Computed values

Within GFN1-xTB (tight binding), Ga7AlP8 in P3m1, trigonal is found to have a volume of the unit cell of 358.1 Å³ and a number of formula units Z of 1. FePt2Ni in P4/mmm was studied in GGA-PBEsol, where its volume of the unit cell equals 52.41 Å³ and its number of atoms in the cell equals 4. CrRu8 in I4/mmm was studied in GGA-PBEsol, where its volume of the unit cell equals 237.3 Å³ and its number of formula units Z equals 2. Within GGA-PBEsol, wurtzite MgTe in P63mc, hexagonal is found to have a volume of the unit cell (4 atoms) of 133.6 Å³. InAl2B2BiSb4 in Imm2 was studied in PET-MAD-S 1.6 (machine-learned potential), where its volume of the unit cell (Z = 2) equals 510.2 Å³. CaAgTeCl in C2/m was studied in rev-vdW-DF2, where its volume of the unit cell equals 420.3 Å³ and its number of formula units Z equals 4. Within PET-OMAD-S (machine-learned potential), SiGe in I-4m2 is found to have a volume of the unit cell of 255.2 Å³, a number of atoms in the cell of 12 and a volume per atom of 21.27 Å³. B2 TiZn was studied in WC, where its volume of the unit cell equals 29.45 Å³ and its number of formula units Z equals 1. IrBO3 in R-3c was studied in TM, where its volume of the unit cell (hexagonal axes) equals 278.3 Å³ and its number of formula units Z equals 6. 2H-SiC in P63mc, hexagonal was studied in LDA, where its volume of the unit cell equals 40.49 Å³ and its number of formula units Z equals 2. Eu3In2O7 in Cmc21, orthorhombic was studied in r²SCAN, where its volume of the unit cell equals 684.5 Å³, its number of atoms in the cell equals 48 and its volume per atom equals 14.26 Å³. La4AlSbSe2 in P2/m, monoclinic was studied in HSE, where its volume of the unit cell equals 249.0 Å³ and its number of atoms in the cell equals 8. InF in Fm-3m, cubic was studied in LDA, where its volume of the unit cell equals 150.2 Å³ and its number of formula units Z equals 4. Within r²SCAN, SrSb in P-6m2, hexagonal is found to have a volume of the unit cell of 150.4 Å³, a number of atoms in the cell of 4 and a volume per atom of 37.61 Å³. Within r²SCAN, Lu2Zn2O5 in P21/c is found to have a volume of the unit cell (72 atoms) of 933.8 Å³ and a volume per atom of 12.97 Å³. Within GGA-PBEsol, Sr2GaVO6 in Fm-3m is found to have a volume of the unit cell (Z = 4) of 453.5 Å³. SnZrVTe6 in Cm, monoclinic was studied in r2SCAN+rVV10, where its volume of the unit cell equals 535.8 Å³ and its number of formula units Z equals 2. Within r²SCAN, DyMgCo3Ni in R3m is found to have a volume of the unit cell (hexagonal axes) of 256.0 Å³ and a number of atoms in the cell of 18. InGa2AlO6 in R3, rhombohedral was studied in r²SCAN, where its volume of the unit cell (hexagonal axes) equals 300.3 Å³, its number of formula units Z equals 3 and its volume per atom equals 10.01 Å³. Ba2Ni3 in P-3m1, trigonal was studied in HSE, where its volume of the unit cell (5 atoms) equals 139.7 Å³ and its volume per atom equals 27.93 Å³. Within HSE, La2GeO4S in Pbcm, orthorhombic is found to have a volume of the unit cell of 540.2 Å³, a number of formula units Z of 4 and a volume per atom of 16.88 Å³. Y3AsS2 in Immm, orthorhombic was studied in r2SCAN+rVV10, where its volume of the unit cell (Z = 2) equals 265.2 Å³ and its volume per atom equals 22.10 Å³. Within GGA-PBEsol, GaAlO3 in R-3c, rhombohedral is found to have a volume of the unit cell (hexagonal axes) of 276.9 Å³ and a number of formula units Z of 6. Zn3Se2Te in P3m1, trigonal was studied in MS-B86bl, where its volume of the unit cell equals 150.6 Å³ and its number of atoms in the cell equals 6.